Simulation summary

compound  space group  case  theory  change in total cell magnetization due to one vacancy [μ_B]
GaInAg$_2$S$_4$  I-4  neutral vacant silver site (Va$_{Ag}$)  r2SCAN  0.00
BiBa$_2$CsI$_2$  P-3m1  neutral vacant iodine site (Va$_{I}$)  r2SCAN+rVV10  1
ZrScN$_2$  R-3m  neutral vacant nitrogen site (Va$_{N}$)  r2SCAN  0.00
SnHgAg$_2$TeS$_3$  Cm  neutral vacant silver site (Va$_{Ag}$)  r2SCAN+rVV10  0.00